DFT results

## Pmc21 AlGaN2(100) on P42/mnm MoO2(101)
r2SCAN+rVV10 results
remark: this method missed its lab check
static εzz of the film (z along the normal): 8.74

## HfSiO4(101) [I41/amd] on top of Mo(110) [Im-3m]
r2SCAN+rVV10 results
remark: this method missed its lab check
static εzz of the film (z along the normal): 11.6